Computed values

| formula | symmetry | theory | lattice thermal conductivity along a at 300 K by the Boltzmann equation in r2SCAN [W/(m K)] | lattice thermal conductivity along b at 300 K by the Boltzmann equation in r2SCAN [W/(m K)] | lattice thermal conductivity along c at 300 K by the Boltzmann equation in r2SCAN [W/(m K)] | free path beyond which half of the heat is carried at 300 K by the Boltzmann equation in r2SCAN [nm] | mean lattice thermal conductivity with one isotope of each element at 300 K by the Boltzmann equation in r2SCAN [W/(m K)] | share of the heat-carrying phonons' scattering that is by four-phonon collisions at 300 K by the Boltzmann equation in r2SCAN [%] |
|---|---|---|---|---|---|---|---|---|
| Sr3CaO4 | I4/mmm | DFT-r2SCAN | 6.68 | 6.68 | 6.31 | 157.1 | 6.56 | 15.5 |
| Sc2S3 | Fddd | r2SCAN+rVV10 | 6.10 | 5.88 | 5.65 | 61.9 | 5.90 | 3.5 |